DFT results

huntite (CaMg₃C₄O₁₂), point defect F_O, site 9e at 0.86 0 0.5, in the growth that favours it most by r²SCAN with HSE06 band edges → ΔHf (EF = E_VBM + Eg/2) 2.45 eV
C₁₂H₁₄O₇ in P2₁ by r²SCAN+rVV10 shifted to the HSE06 gap → direct optical absorption onset E_onset at 1 μm⁻¹ 5.38 eV, calculated energy difference ΔE (absorption onset minus band gap) 0.00 eV, direct optical absorption onset E_onset at 10 μm⁻¹ 5.42 eV, direct optical absorption coefficient α at λ = 589 nm 0.00 per μm, theoretical maximum power conversion efficiency of a 0.5 μm thick solar cell from direct absorption 0.0 %
ordered TiTa₀.₅Nb₀.₅Cu₄ in C2/m, +2% biaxial strain in the (010) plane, other dimensions held by DFT-HSE06 → calculated VBM–CBM gap 0.00 eV
Li4In3RhO8 in R-3m by r²SCAN + SOC → r2SCAN Eg w/ SOC 2.14 eV